| crystal | symmetry | theory | result |
|---|---|---|---|
| P41212 SiO2(101) on P63/mmc MoSe2(0001) | - | r²SCAN+rVV10 with HSE06 band edges | valence-band edge of SiO$_2$ above that of MoSe$_2$ -4.24 eV; conduction-band edge of SiO$_2$ above that of MoSe$_2$ 1.91 eV |
| MgInGaO$_4$ (001) surface | P4$_1$22 | r2SCAN meta-GGA | γ$_{surf}$ 1.5 J/m2 |